With r2SCAN+rVV10, we obtain for triclinic C$_{12}$H$_{14}$N$_2$O$_5$ in P$\bar{1}$ a hole mass (along b) of 8.8 m_e and a hole mass (at 9° from the normal to the bc plane) of 20 m_e.
Calculations on rhombohedral CsSn$_2$(AsO$_4$)$_3$ in R$\bar{3}$c with r²SCAN yield a hole mass (in the ab plane) of 12 m_e and a hole mass (along c) of 21 m_e.
Calculations on tetragonal Rb$_3$BeH$_5$ in I4/mcm with r²SCAN yield a hole mass (in the ab plane) of 1.3 m_e and a hole mass (along c) of 0.82 m_e.
Calculations on triclinic C$_5$H$_8$N$_6$OS$_2$ in P$\bar{1}$ with r2SCAN+rVV10 yield a hole mass (at 27° from [11−1]) of 9.7 m_e, a hole mass (at 8° from [111]) of 16 m_e and a hole mass (at 24° from a) of 47 m_e.
Calculations on orthorhombic MgNpO$_4$ in Cmmm with r²SCAN yield a hole mass (along a) of 19 m_e, a hole mass (along c) of 26 m_e and a hole mass (along b) of 35 m_e.
With r²SCAN, we obtain for TlBa2YO5 in Cmc21 a hole mass (along c) of 3.5 m_e, a hole mass (along a) of 5.0 m_e and a hole mass (along b) of 14 m_e.
With r2SCAN+rVV10, we obtain for tetragonal K$_5$PdAuO$_2$ in P4/mmm a hole mass (in the ab plane) of 12 m_e and a hole mass (along c) of 7.2 m_e.
With r²SCAN, we obtain for NaCa2C3H in P4/mbm a hole mass (in the ab plane) of 0.49 m_e and a hole mass (along c) of 1.7 m_e.
With r2SCAN+rVV10, we obtain for rhombohedral Li$_2$TlSbBr$_6$ in R$\bar{3}$ a hole mass (in the ab plane) of 0.73 m_e and a hole mass (along c) of 0.49 m_e.
With r2SCAN+U, we obtain for triclinic Cu$_2$MnO$_5$ in P$\bar{1}$ a hole mass (at 20° from a) of 2.8 m_e, a hole mass (at 13° from [110]) of 6.7 m_e and a hole mass (at 3° from the normal to the ab plane) of 47 m_e.
Calculations on rhombohedral TlPaBr$_6$ in R$\bar{3}$ with r2SCAN+rVV10 yield a hole mass (in the ab plane) of 3.3 m_e and a hole mass (along c) of 1.9 m_e.
Calculations on FrICl2 in R-3m, no. 166 with r2SCAN+rVV10 yield a hole mass (in the ab plane) of 2.4 m_e and a hole mass (along c) of 1.0 m_e.